compound	space group	functional	result
AlCr$_{3}$Hf$_{2}$	R$\bar{3}$m, #166	r2SCAN	average Cr spin magnetic moment within the atomic sphere 2.67 Bohr magnetons
Sc4FeBi	C2/c	r2SCAN	average Fe spin magnetic moment within the atomic sphere 1.93 Bohr magnetons
CoPb$_{3}$Zr$_{5}$	P6$_{3}$/mcm, #193	r2SCAN	average Co spin magnetic moment within the atomic sphere 1.34 Bohr magnetons